DFT results

[PBEsol] W₃MoO₁₂ (Pmm2): conventional cell volume = 222.4 Å³, number of formula units Z = 1
[r²SCAN] CaPt6B2 (P6/mmm): conventional cell volume (9 atoms) = 146.9 Å³
[r²SCAN] GaPSSe₃ (P1): conventional cell volume = 154.5 Å³, number of formula units Z = 1
[HSEsol] NaBaP3O9 (P212121): conventional cell volume = 780.1 Å³, number of atoms in the cell = 56
[r2SCAN+U] Sr₂Cu(PO₄)₂ (C2/m): conventional cell volume = 369.7 Å³, number of atoms in the cell = 26
[r2SCAN+rVV10] TbSb (Fm-3m): conventional cell volume = 236.6 Å³, number of formula units Z = 4
[r2SCAN+rVV10] CaHg₃ (P6₃/mmc): conventional cell volume = 190.5 Å³, number of atoms in the cell = 8
[PET-OMAD-S (machine-learned potential)] TaWTi2C4 (R3m): conventional cell volume (hexagonal axes, 24 atoms) = 245.7 Å³
[r²SCAN] Co₂Cu₂Ni₃ (Cm): conventional cell volume (14 atoms) = 152.5 Å³, volume per atom = 10.89 Å³
[r2SCAN+D3(BJ)-ATM] SiBiTe₃ (R-3): conventional cell volume (hexagonal axes) = 1016 Å³, number of atoms in the cell = 30
[r²SCAN] RuPt₂ (C2/m): conventional cell volume (Z = 2) = 88.11 Å³
[r²SCAN] BaSmBi (I4/mmm): conventional cell volume (12 atoms) = 464.0 Å³, volume per atom = 38.67 Å³